Simulation summary

[r2SCAN] cubic Mn(NO3)2 (Pa-3, No. 205): magnetic moment = 0.00 μB per formula unit
[PBE] Nb3Mn3Al2 (R3m) (remark: another spin order may be lower): total spin moment per formula unit = 5.18 μB
[r2SCAN+rVV10] Ti2Co2SnTe (I-42d): magnetic moment = 0.00 μB/formula unit
[r2SCAN+U] tetragonal Zn5Ni2O9 (I41/acd, No. 142): net moment = 0.00 μB/formula unit
[vdW-DF2] tetragonal Rb3CrO8 (I-42m, No. 121): magnetic moment = 1.00 μB/formula unit
[PBE0] BaSrSiO3(CN2) (R3c): total magnetic moment per formula unit = 0.00 μB
[r2SCAN] orthorhombic VMn2Pd6 (Fmmm, No. 69): magnetic moment per formula unit = 0.00 μB
[r2SCAN] Nb4VGe3 (I4/mcm): total spin moment = 0.00 μB/formula unit
[rev-vdW-DF2] rhombohedral Pb2Sb2Te3 (R-3m, No. 166): net moment per formula unit = 0.00 μB
[PBE] cubic Ru2CoSn (Fm-3m, No. 225): magnetic moment = 2.66 μB per formula unit
[PBEsol] triclinic GeCr2VSeS5 (P1, No. 1) (remark: another spin order may be lower): magnetic moment = 7.30 μB/formula unit
[PBEsol] cubic VTe2 (Pa-3, No. 205): magnetic moment per formula unit = 2.97 μB
[r2SCAN] tetragonal Ni5BeGa2B2 (P4/mbm, No. 127): magnetic moment per formula unit = 0.00 μB
[SCAN] tetragonal Ba2MnNiO6 (P4/mmm, No. 123) (remark: another spin order may be lower): total magnetic moment per formula unit = 5.22 μB
[r2SCAN+U] Sr4AmTi5O15 (C2/m): magnetic moment = 6.96 μB/formula unit
[r2SCAN] orthorhombic Rh2PdAlSi2 (Pnma, No. 62): net moment per formula unit = 0.00 μB
[r2SCAN] Mn4Ni3Be5 (P-6m2): magnetic moment per formula unit = 0.00 μB
[LAK] MgNiO2 (P4/mmm) (remark: other calculations of this phase find no net moment): net magnetic moment per formula unit = 2.0 μB
[HSE06] orthorhombic MnSe2 (Cmmm, No. 65): total magnetic moment = 0.00 μB/formula unit
[PBEsol] tetragonal HoOs2Ge2 (I4/mmm, No. 139) (remark: another spin order may be lower): net moment = 3.66 μB/formula unit
[r2SCAN+rVV10] monoclinic BrCl (C2/m, No. 12): total magnetic moment per formula unit = 0.00 μB
[r2SCAN+rVV10] monoclinic LiSn2O3(OH)3 (Cm, No. 8): magnetic moment = 0.00 μB/formula unit
[r2SCAN] tetragonal ZrAuIn2 (P4/mmm, No. 123): net magnetic moment = 0.00 μB/formula unit
[PBEsol] orthorhombic Fe3Pt4Ni4 (Immm, No. 71): total magnetic moment = 12.22 μB per formula unit